Computed values

- I4/mmm Ba2SnO4(001) on I4/mmm Ca4P2O(001): r2SCAN+rVV10 with HSE06 band edges valence band offset of Ba2SnO4 with respect to Ca4P2O -2.71 eV, conduction band offset of Ba2SnO4 with respect to Ca4P2O -0.325 eV
- LiMgBeH5 [C2/c]: r²SCAN me* 0.51 m₀
- WSi2N4 on HfSe3: r2SCAN+rVV10 with HSE06 band edges conduction band offset of WSi2N4 with respect to HfSe3 1.66 eV
- InAg3Mg4 [P4/mmm, tetragonal]: r²SCAN calculated bandgap 0.0 eV